First-principles data

At the r2SCAN+rVV10 level, C23H28N2O5 [No. 5] shows an average Bader volume of C of 9.2 Å^3, an average Bader volume of H of 6.5 Å^3, an average Bader volume of O of 16.2 Å^3 and an average Bader volume of N of 13.8 Å^3. According to r2SCAN+rVV10, TiAt2 [No. 164] has an average Bader volume of Ti of 14.4 Å^3 and an average Bader volume of At of 47.0 Å^3. At the r2SCAN level, BaAuGa2Ge [No. 107] shows an average Bader volume of Ba of 25.6 Å^3, an average Bader volume of Au of 26.8 Å^3, an average Bader volume of Ga of 18.4 Å^3 and an average Bader volume of Ge of 24.2 Å^3. At the r2SCAN level, Y2MgIr3Ge4 [No. 115] shows an average Bader volume of Y of 15.6 Å^3, an average Bader volume of Mg of 5.6 Å^3, an average Bader volume of Ir of 24.8 Å^3 and an average Bader volume of Ge of 18.0 Å^3.